Computed values

crystal	symmetry	method	result
Li-Mg compound LiMg	P-6m2	PBE	volume of the unit cell (2 atoms) 42.54 Å³
barium indium oxide (Ba₂In₂O₅)	P4/mmm	SevenNet-l3i5 (machine-learned potential)	volume of the conventional unit cell (9 atoms) 154.5 Å³
SrScFe2O5	Pmma	PBE+U	volume of the unit cell 229.7 Å³; number of atoms in the cell 18
RuPd3	Pm-3m	r²SCAN+rVV10	unit cell volume 57.35 Å³; number of formula units Z 1
rubidium manganese sulfide (Rb₂MnS₆)	R-3	r²SCAN	volume of the unit cell (hexagonal axes) 621.8 Å³; number of atoms in the cell 27; volume per atom 23.03 Å³
VSnS4	Cmmm	MACE-MPA-0 (machine-learned potential)	unit cell volume (Z = 2) 248.4 Å³
Bi2O3	R-3c	r²SCAN	unit cell volume (hexagonal axes, Z = 6) 484.8 Å³; volume per atom 16.16 Å³
CdSeO4	Pmn21	PBEsol	cell volume 163.3 Å³; number of atoms in the cell 12; volume per atom 13.61 Å³
AsCdGeP	I2₁2₁2₁	r²SCAN	unit cell volume (Z = 4) 380.7 Å³
La2Pd3Sn5	Ibam	r²SCAN	unit cell volume 943.2 Å³; number of formula units Z 4
Zn6SeTe5	P1	MACE-MPA-0 (machine-learned potential)	unit cell volume 344.9 Å³; number of formula units Z 1
scandium telluride (Sc₃Te₄)	R3m	rev-vdW-DF2	unit-cell volume (hexagonal axes, 21 atoms) 596.0 Å³